| crystal | symmetry | theory | unscreened free-carrier plasma energy ħω_p [eV] | smallest principal value of unscreened ħω_p [eV] | lowest plasmon energy ħω_pl [eV] | αs (opaque sample) [%] | daylight transmission at 10 nm thickness [%] | width of the hyperbolic region [eV] |
|---|---|---|---|---|---|---|---|---|
| La2Rh2Zn | P4/mbm | r2SCAN | 2.90 | 2.49 | 11.56 | 41 | 19 | 0.00 |